| Formula | Space group | Method | Remark | Result |
|---|---|---|---|---|
| BaZnSn | P6₃/mmc, no. 194 | DFT-r2SCAN | - | bulk resistivity times mean free path along the axis where the product is largest 200 ×10⁻¹⁶ Ω m² |
| Zr₃In | P6₃/mmc, no. 194 | OFR2 | - | formation enthalpy -0.27 eV per atom |
| SmO(OH) | P21/m | DFT-r2SCAN | - | m*h,a 1.4 m_0; effective hole mass parallel to b 1.6 m_0; hole effective mass perpendicular to the ab plane 6.1 m_0 |
| Cmcm TaB(111) on Ia-3 Gd2O3(110) | - | r2SCAN+rVV10 | this method failed a lab check: work of separation | work of separation per unit area 1.99 J m⁻² |